Computed values

tetragonal CdAs$_2$ in I4$_1$22, no. 98
functional: HSE06
calculated lowest direct bandgap: 1.50 eV
calculated band-gap energy (incl. SOC): 0.93 eV
expt.: band gap = 1.0 eV (tetragonal)

orthorhombic LiSrAs in Pnma, no. 62
functional: HSE06
calculated lowest direct bandgap: 1.73 eV

brownmillerite Sr$_2$In$_2$O$_5$ in Ima2, no. 46
functional: HSE06
calculated lowest direct bandgap: 2.31 eV
calculated band-gap energy (incl. SOC): 2.31 eV

cubic CsAu in Fm-3m, no. 225
functional: HSE06
calculated lowest direct bandgap: 2.37 eV
calculated band-gap energy (incl. SOC): 2.33 eV
expt.: CsAu (CsCl type, Pm-3m): optical gap = 2.6 eV (298 K)

monoclinic Tl$_2$Cr$_2$AsS$_6$ in C2/m, no. 12
functional: HSE06
calculated lowest direct bandgap: 1.04 eV
calculated band-gap energy (incl. SOC): 0.83 eV

monoclinic Pb$_2$O$_3$ in P2$_1$/c, no. 14
functional: r2SCAN, corrected for spin-orbit coupling
calculated lowest direct bandgap: 1.51 eV

tetragonal Nb$_2$Co$_2$InBi in I-42d, no. 122
functional: HSE06
calculated lowest direct bandgap: 1.06 eV
calculated band-gap energy (incl. SOC): 0.96 eV
calculated direct gap E$_g$,dir with spin-orbit coupling included: 0.96 eV

orthorhombic Cs$_2$CaCuBr$_5$ in Cmc2$_1$, no. 36
functional: HSE06
calculated lowest direct bandgap: 3.82 eV
calculated band-gap energy (incl. SOC): 3.79 eV

rhombohedral Nd$_3$HoO$_6$ in R-3, no. 148
functional: HSE06
remark: 4f levels left out
calculated lowest direct bandgap: 5.49 eV
calculated band-gap energy (incl. SOC): 5.44 eV

β-Y$_2$NCl$_3$ in C2/m, no. 12
functional: r2SCAN
calculated lowest direct bandgap: 2.99 eV

triclinic C$_4$H$_8$Li$_2$O$_8$ in P-1, no. 2
functional: HSE06
calculated lowest direct bandgap: 6.46 eV
calculated band-gap energy (incl. SOC): 6.45 eV

orthorhombic Hf(CN$_2$)$_2$ in Pbcn, no. 60
functional: HSE06
calculated lowest direct bandgap: 3.85 eV

rhombohedral Be$_5$Se$_4$S in R3m, no. 160
functional: HSE06
calculated lowest direct bandgap: 4.59 eV

rhombohedral CsRbAuBr in R3m, no. 160
functional: HSE06
calculated lowest direct bandgap: 3.64 eV
calculated band-gap energy (incl. SOC): 3.35 eV
calculated direct gap E$_g$,dir with spin-orbit coupling included: 3.60 eV

monoclinic Cs$_2$CeBr$_4$Cl$_2$ in C2/m, no. 12
functional: HSE06
calculated lowest direct bandgap: 2.64 eV
calculated band-gap energy (incl. SOC): 2.51 eV

Ag2MgSiTe4 in I-42m
functional: GW (G0W0@r2SCAN)
calculated lowest direct bandgap: 1.64 eV
quasiparticle renormalization factor Z at the VBM: 0.77
QP weight at the CBM: 0.78
calculated band-gap energy (incl. SOC): 1.45 eV
calculated direct gap E$_g$,dir with spin-orbit coupling included: 1.45 eV